Simulation summary

ZnSiF6 (P-31c) by r²SCAN => B/G ratio 1.28, longitudinal sound velocity 5.10 km s⁻¹, shear sound velocity 3.15 km s⁻¹, mean acoustic wave velocity 3.48 km s⁻¹, Debye temperature T$_{D}$ 470 K, minimum lattice thermal conductivity κ$_{min}$ 1.3 W/m·K